When CuGeNS (space group P6₃mc, No. 186) is calculated with SevenNet-0 (machine-learned potential), the unit-cell volume (8 atoms) is 156.3 Å³.
When ordered BaGa₁.₅Al₀.₅ (space group Cm, No. 8) is calculated with PBEsol, the unit-cell volume (12 atoms) is 316.4 Å³.
When SrAg₂GaZn (space group Imm2, No. 44) is calculated with r²SCAN, the unit-cell volume is 219.1 Å³ and the number of formula units Z is 2.
We ran PET-OMat-S (machine-learned potential) on WCrPt₆ (space group Pmm2, No. 25) and found that its unit-cell volume (Z = 1) is 121.9 Å³.